First-principles data

r2SCAN + spin-orbit coupling run on Cd₂Ge₂As₃P [C2], electron transport (remark: The undoped crystal's own electrons and holes change the coefficient by 10 μV/K or more up to 10¹⁸ per cm³ at 900 K, and the second set's often at heavier doping and lower temperature too. Those values hang on the gap, and on giving electrons and holes the same relaxation time. r2SCAN usually makes a gap too narrow. HSE06 gives these bands a gap of 0.83 eV) finished: thermoelectric power at 900 K and a carrier density of 1e+18 cm⁻³ = -220 uV/K, thermoelectric power at 900 K and a carrier density of 1e+19 cm⁻³ = -128 uV/K
r2SCAN + spin-orbit coupling run on CdAl₄As₄S [R3m], electron transport finished: thermoelectric power at 900 K and a carrier density of 1e+18 cm⁻³ = -624 uV/K, thermoelectric power at 900 K and a carrier density of 1e+19 cm⁻³ = -426 uV/K, thermoelectric power at 900 K and a carrier density of 1e+20 cm⁻³ = -234 uV/K, thermoelectric power at 900 K and a carrier density of 1e+21 cm⁻³ = -81 uV/K
r2SCAN + spin-orbit coupling run on rubidium difluorophosphate [Pnma], holes (remark: The holes are so heavy that they may hop rather than move in bands, which the calculation assumes) finished: thermoelectric power at 900 K and a carrier density of 1e+18 cm⁻³ = 829 uV/K, thermoelectric power at 900 K and a carrier density of 1e+19 cm⁻³ = 630 uV/K, thermoelectric power at 900 K and a carrier density of 1e+20 cm⁻³ = 432 uV/K, thermoelectric power at 900 K and a carrier density of 1e+21 cm⁻³ = 230 uV/K
r2SCAN + spin-orbit coupling run on K2AgBi [Cmcm], holes (remark: The undoped crystal's own electrons and holes change the coefficient by 10 μV/K or more up to 10¹⁸ per cm³ at 900 K, and the second set's often at heavier doping and lower temperature too. Those values hang on the gap, and on giving electrons and holes the same relaxation time. r2SCAN usually makes a gap too narrow. HSE06 gives these bands a gap of 1.12 eV) finished: thermoelectric power at 900 K and a carrier density of 1e+18 cm⁻³ = 516 uV/K, thermoelectric power at 900 K and a carrier density of 1e+19 cm⁻³ = 563 uV/K, thermoelectric power at 900 K and a carrier density of 1e+20 cm⁻³ = 369 uV/K, thermoelectric power at 900 K and a carrier density of 1e+21 cm⁻³ = 177 uV/K